DFT results

When monoclinic MnLi2TeO6 (space group C2, No. 5) is calculated with HISS (remark: another spin order may be lower), the magnetic moment is 3.0 μB/formula unit. We ran AM05 on Pt3Ni4 (space group R3) and found that its magnetic moment is 3.81 μB/formula unit. We ran r2SCAN+U+rVV10 on rhombohedral PdCo2CsCl8 (space group R-3, No. 148) and found that its magnetic moment is 5.00 μB/formula unit. We ran r2SCAN meta-GGA on cubic Mn3Li5As4 (space group P-43m, No. 215) and found that its magnetic moment is 0.00 μB/formula unit. We ran r2SCAN+U on orthorhombic FeYSrO4 (space group Pmma, No. 51) and found that its magnetic moment is 0.00 μB/formula unit. When Mn2CoSn (space group F-43m) is calculated with optB88-vdW (remark: doubtful: the run may have ended in a false, metastable or unconverged electronic or spin state; other calculations of this phase find no net moment), the magnetic moment is 7.49 μB/formula unit. We ran DFT (PBEsol) on hexagonal Ni4CaB (space group P6/mmm, No. 191) and found that its magnetic moment is 0.00 μB/formula unit. When orthorhombic BeTl2Cl4 (space group Pnma, No. 62) is calculated with r2SCAN+rVV10, the magnetic moment is 0.00 μB/formula unit.